- monoclinic In<sub>5</sub>RbS<sub>8</sub> [C2/m], In-on-S antisite defect, lattice site 4i, frac. coords [0.26, 0, 0.35]: r²SCAN with HSE06 band edges (remark: further charges may be stable) ZPL energy for hole capture by the +1 charge state 1.42 eV, relaxation energy E<sub>rel</sub> (hole capture, initial charge +1) 0.50 eV, average phonon energy for hole capture in charge state +1 25 meV, lower-bound estimate of the Huang–Rhys parameter S for hole trapping in charge state +1 20.5, classical activation barrier to radiationless hole capture at a centre of charge +1 0.41 eV, peak emission energy E<sub>em</sub> for hole capture at charge +1 (if radiative) 0.91 eV
- orthorhombic N<sub>2</sub>OSi<sub>2</sub> [Cmc2<sub>1</sub>], B atom occupying an O lattice site: r²SCAN with HSE06 band edges (remark: further charges may be stable) E<sub>ZPL</sub> (electron capture, initial charge +1) 4.20 eV, average phonon energy for electron capture in charge state +1 77 meV, free-to-bound emission linewidth at 300 K (electron capture in charge state +1) 0.89 eV